Formula	Symmetry	System	Functional	Result
orthorhombic HfTa$_{2}$P	Cmcm	(130) facet, P-terminated, with Hf beneath	r2SCAN meta-GGA	perpendicular relaxation of the outermost phosphorus atoms away from the slab's central plane 0.01 angstrom
ZnInAlO4	Cmcm	(001) surface, ending in half a plane of In over O	r2SCAN meta-GGA	theoretical E$_{g}$(surface) 1.91 eV